Calculated properties

When HgO (Pnma, orthorhombic) is calculated with GGA-PBE, the magnetic moment is 0.00 μB per formula unit. When FeAl2 (Pmmm, orthorhombic) is calculated with GGA-PBE, the magnetic moment is 0.00 μB per formula unit. When Lu2Ni2In (Cmmm) is calculated with r²SCAN, the total magnetic moment per formula unit is 0.00 μB. When rock-salt CoO (Fm-3m) is calculated with GGA-PBEsol (remark: not the ground state; doubtful), the total magnetic moment per formula unit is 2.94 μ_B. We ran r²SCAN on V3N (I-42m) and found that its total magnetic moment per formula unit is 0.00 μB. When Zn3P6N12Cl (R3m) is calculated with r²SCAN, the magnetic moment is 1.00 μB per formula unit. We ran r²SCAN on Y2Co2Cu (Immm, orthorhombic) and found that its magnetic moment is 0.00 μB/formula unit. When Zn13Sb2O16F4 (I-4) is calculated with HSE, the net moment per formula unit is 0.00 μB. We ran r²SCAN on Er3Zn4Si4 (Fmm2, orthorhombic) (remark: 4f moments left out) and found that its magnetic moment is 0.00 μB/formula unit. We ran r²SCAN+U on LaCuO3 (R-3c, rhombohedral) and found that its total spin moment per formula unit is 0.00 μB. When Mg4Ce2PtNi (Pm, monoclinic) is calculated with PBEsol+SOC (remark: another spin order may be lower), the net magnetic moment is 0.96 μB/formula unit. We ran r²SCAN on Na5(HPO4)(PO4) (Pm, monoclinic) and found that its total magnetic moment per formula unit is 0.00 μB. When Rh2CrAl (Fm-3m) is calculated with r²SCAN, the magnetic moment is 0.00 μB/formula unit. When PaN2 (C2/m) is calculated with r²SCAN, the magnetic moment per formula unit is 0.00 μB. We ran r²SCAN on MgTiAu2Si2 (P-6m2, hexagonal) and found that its total spin moment is 0.27 μB per formula unit. When CsSnI3 (Cmcm) is calculated with r²SCAN+rVV10, the total magnetic moment is 0.00 μB per formula unit. When RbCrTe2 (C2/c, monoclinic) is calculated with TASK, the magnetic moment per formula unit is 0.00 μB. When LaCeTeF4 (R3m, rhombohedral) is calculated with r²SCAN+U (remark: the magnetic order is undecided), the total spin moment per formula unit is 1.00 μB. When Ti4NbIn3 (I4/mmm, tetragonal) is calculated with r²SCAN, the total spin moment per formula unit is 0.00 μB. When Zn2GeSiN4 (P2_1, monoclinic) is calculated with HSE, the total spin moment is 0.00 μB per formula unit. We ran SCAN+rVV10 on TiTaMg2 (P4/mmm, tetragonal) (remark: another spin order may be lower) and found that its magnetic moment per formula unit is 1.30 μB. When L12 Ni3Fe (Pm-3m, cubic) is calculated with GGA-PBEsol, the total spin moment is 4.80 μB/formula unit. When Sc2Ge2Te5 (C2/m, monoclinic) is calculated with r²SCAN+rVV10, the magnetic moment per formula unit is 0.00 μB. We ran r²SCAN on CaNiGa2 (Cmcm, orthorhombic) and found that its magnetic moment per formula unit is 0.00 μB. When Ce2SbO2 (I4/mmm, tetragonal) is calculated with GGA-PBE, the total magnetic moment per formula unit is 0.93 μB. When Li5N (Pmmm, orthorhombic) is calculated with r²SCAN, the total magnetic moment is 0.00 μB per formula unit. We ran r²SCAN on β-CeZnPO and found that its magnetic moment is 0.00 μB per formula unit. When gamma′-Fe4N (Pm-3m, cubic) is calculated with OFR2, the net moment per formula unit is 10.2 μB. We ran vdW-DF2 on MgFePd6 (Fmm2) (remark: another spin order may be lower) and found that its total spin moment is 4.29 μB per formula unit. When TlCa2Nb3O10 (P2_1/c, monoclinic) is calculated with r²SCAN, the net moment is 0.00 μB/formula unit. We ran r²SCAN+rVV10 on Zn3(PO4)2 (P-1, triclinic) and found that its magnetic moment is 0.00 μB/formula unit. We ran r²SCAN+U on CaNi(SeO3)2 (P2_1/c, monoclinic) (remark: the magnetic order is undecided) and found that its total magnetic moment is 2.0 μB per formula unit.